First-principles data

| crystal | space group | theory | result |
|---|---|---|---|
| monoclinic lutetium scandium tantalum oxide LuSc5Ta2O14 | C2 | PBEsol | volume of the unit cell 511.3 Å³; number of formula units Z 2; volume per atom 11.62 Å³ |
| tetragonal Zn2PAt | I-42d | PBEsol | unit-cell volume 416.1 Å³; number of formula units Z 4; volume per atom 26.01 Å³ |
| tetragonal Ba-Sr-Zn compound BaSr2Zn | I4/mmm | r2SCAN | unit cell volume (16 atoms) 707.8 Å³ |
| orthorhombic Ag2OF | Imma | r2SCAN | unit cell volume 223.7 Å³; number of atoms in the cell 16 |
| θ-TaN | P-6m2 | vdW-DF2 | unit cell volume 23.13 Å³; number of atoms in the cell 2 |
| orthorhombic Li-Sr-Bi compound LiSrBi | Pnma | r2SCAN | cell volume 348.5 Å³; number of formula units Z 4 |
| hexagonal Pd4GeSi | P-6 | r2SCAN | unit cell volume 262.6 Å³; number of formula units Z 3 |
| hexagonal BaSrCaIn6O12 | P-6 | r2SCAN | unit cell volume (Z = 1) 281.8 Å³; volume per atom 13.42 Å³ |
| Ca4Mn2Al2O11 | Fmmm | r2SCAN+U | unit cell volume (152 atoms) 1654 Å³; volume per atom 10.88 Å³ |
| TiTa | P-6m2 | EAM (force field) | volume of the unit cell (Z = 1) 35.41 Å³ |
| orthorhombic Y-Ag-Al compound Y2Ag5Al5 | Pmmm | r2SCAN | cell volume (12 atoms) 225.7 Å³ |
| cubic cadmium tantalum oxide Cd2Ta2O7 | Fd-3m | PBEsol | conventional cell volume 1117 Å³; number of atoms in the cell 88 |
| CaNb4O10 | P1 | r2SCAN | cell volume (15 atoms) 185.1 Å³ |
| TiNi8Rh3Pt5Zn2Al13 | P1 | r2SCAN | cell volume V 417.3 Å³; number of formula units Z 1 |
| orthorhombic nickel platinum silicide NiPt2Si6 | Immm | r2SCAN | unit-cell volume 270.0 Å³; number of atoms in the cell 18 |
| orthorhombic platinum silicide PtSi2 | Pnnm | PET-OMAD-S (machine-learned potential) | unit-cell volume (6 atoms) 94.53 Å³ |
| monoclinic manganese hafnium zirconium sulfide Mn2Hf2ZrS8 | C2 | HSE06 | cell volume V (26 atoms) 565.3 Å³ |
| tetragonal ZrTa3Si4Te4 | I4mm | rVV10 | unit cell volume 531.0 Å³; number of formula units Z 2; volume per atom 22.13 Å³ |
| PbGe2Si5 | Pmm2 | r2SCAN+rVV10 | volume of the conventional unit cell (Z = 1) 182.5 Å³ |
| PtTe | R-3m | optB86b-vdW | unit cell volume (hexagonal axes, Z = 6) 277.0 Å³ |
| trigonal barium manganese oxide BaMn5O6 | P31m | r2SCAN+U | volume of the conventional unit cell 176.6 Å³; number of atoms in the cell 12; volume per atom 14.72 Å³ |
| tetragonal Zr-Ir-Au compound ZrIr2Au | P4/mmm | PET-OMAD-S (machine-learned potential) | conventional cell volume 63.29 Å³; number of formula units Z 1; volume per atom 15.82 Å³ |
| monoclinic HfZrSe3Te | Pm | PBE+D3(BJ) | unit cell volume (6 atoms) 153.2 Å³; volume per atom 25.53 Å³ |
| rhombohedral Rb2KCu3AsP | R3m | PBEsol | volume of the unit cell (hexagonal axes) 602.6 Å³; number of atoms in the cell 24; volume per atom 25.11 Å³ |